DFT results

At the r²SCAN level, NbCu2 (space group Immm) shows a volume of the unit cell (6 atoms) of 82.44 Å³.

At the HSE level, BaLaPd6Au4 (space group Immm) shows a unit cell volume of 481.8 Å³ and a number of formula units Z of 2.

At the r²SCAN level, SrGe2 (space group P-3m1) shows a cell volume (3 atoms) of 76.11 Å³.

At the GGA-PBE level, Ni (space group Fm-3m) shows a volume of the unit cell of 43.60 Å³ and a number of atoms in the cell of 4.